Simulation summary

Ir5Si4 in P21/m / r²SCAN / volume of the unit cell: 252.4 Å³ / number of atoms in the cell: 18 / volume per atom: 14.02 Å³
Li11Bi2I5 in R3m, #160 / r²SCAN / cell volume V (hexagonal axes, Z = 3): 1543 Å³
Li5Mn6O12 in P1, #1 / r²SCAN+U / volume of the conventional unit cell (23 atoms): 219.9 Å³ / volume per atom: 9.560 Å³
Sc2As in P4/nmm / r²SCAN / volume of the conventional unit cell (6 atoms): 119.3 Å³ / volume per atom: 19.89 Å³
SnGeSi2O8 in P1, #1 / PBEsol / cell volume: 204.0 Å³ / number of formula units Z: 1 / volume per atom: 17.00 Å³
BaLa2In2Se7 in Pbam, #55 / r²SCAN / unit cell volume: 674.6 Å³ / number of formula units Z: 2
RbGaPH in P63mc, #186 / mBEEF / unit-cell volume (8 atoms): 176.0 Å³
GdMg5 in F-43m, #216 / r²SCAN / unit-cell volume: 597.8 Å³ / number of atoms in the cell: 24 / volume per atom: 24.91 Å³